yttrium aluminum telluride (Y₄AlTe) (space group Pnma, orthorhombic)
functional: r2SCAN meta-GGA
electrons per atom (filled shells, Te 5p): 4.5
band centre from the Fermi level (filled shells, Te 5p): -4.15 eV

ZrScAl intermetallic (space group P3m1, trigonal), 2 + 2 superlattice
functional: rVV10
remark: doubtful: it includes the strain energy of another functional's geometry
formation energy: -0.3 eV/atom

hafnium zirconium vanadium nitride (Hf₂Zr₂VN₅) (space group R3̄m, rhombohedral), substitutional S on the N site (next to 3 Hf and 3 Zr), 1 in 20
functional: r2SCAN meta-GGA
density of states within about 0.4 eV of the Fermi level: 0.370 states/eV per atom
spin polarisation near the Fermi level: 27.27 %

Li₇Sn₂ intermetallic (space group Cmmm, orthorhombic), electrons
functional: r²SCAN + SOC
remark: The undoped crystal's own electrons and holes change the coefficient by 10 μV/K or more up to 10²¹ per cm³ at 300 K, up to 10²¹ at 600 K and up to 10²¹ at 900 K, and the second set's often at heavier doping and lower temperature too. Those values hang on the overlap, and on giving electrons and holes the same relaxation time. r2SCAN can close a real gap. HSE06 gives these bands no gap
highest power factor over relaxation time (300 K): 0.76 ×10¹⁰ W/(m K² s)
highest power factor over relaxation time (600 K): 1.4 ×10¹⁰ W/(m K² s)
highest power factor over relaxation time (900 K): 1.1 ×10¹⁰ W/(m K² s)

cobalt iron chloride (CoFeCl₄) (space group P4̄2c, tetragonal)
functional: r²SCAN+U+rVV10 shifted to the HSE06 gap
onset of direct absorption at 1 per μm: 3.93 eV
theoretical onset above band gap: 0.54 eV
onset of direct absorption at 10 per μm: 4.90 eV
direct absorption at 589 nm: 0.00 per μm
efficiency of an ideal solar cell 0.5 μm thick by direct absorption: 0.1 %

yttrium aluminum nitride (YAl₃N₄) (space group Cm, monoclinic), at 600 K
functional: r2SCAN meta-GGA
lattice thermal conductivity: 13 W/(m K)
isotopically pure lattice thermal conductivity: 13 W/(m K)
lattice thermal conductivity in 100 nm grains: 9.2 W/(m K)
lattice thermal diffusivity: 4.1 mm²/s
isochoric heat capacity: 3.04 MJ/(m³ K)
heat capacity weighted anharmonic linewidth percent of frequency: 1.4

C19H30I2N5Rh (space group P1)
functional: HSE06 hybrid DFT
theoretical band gap: 4.4 eV

BaPd₂Ga₂Al intermetallic (space group Cmcm, orthorhombic)
functional: r2SCAN meta-GGA
interband ε2 (0.5 eV): 63
interband ε2 (0.75 eV): 49
interband ε2 (1 eV): 31
interband ε2 (1.25 eV): 23
interband ε2 (1.5 eV): 21
interband ε2 (2 eV): 15

Sc₄CoPd₂Zn intermetallic (space group R3̄m, rhombohedral)
functional: r2SCAN meta-GGA
theoretical band gap: 0.0 eV

Ba3NF3 (space group P21/m), interstitial H
functional: r²SCAN with HSE06 band edges
transition level above valence band (+1/-1): 1.69 eV
transition level below conduction band (+1/-1): 0.59 eV

Sr₂Mg₂SiGe (space group P4mm, tetragonal)
functional: PET-MAD-S 1.6 (machine-learned potential)
lowest optical phonon at the zone centre (negative if imaginary): 99.27 cm⁻¹

calcium iron oxide (Ca₄Fe₉O₁₇) (space group P1, triclinic)
functional: r²SCAN+U
hole mass (along a): 1.0 m_e